compound, space group, functional, result
PtCu2Al, "P4/mmm, no. 123", MACE-MPA-0 (machine-learned potential), volume of the conventional unit cell 53.21 Å³; number of formula units Z 1; volume per atom 13.30 Å³
PdSeBr, C2/m, r²SCAN+rVV10, conventional cell volume (12 atoms) 290.7 Å³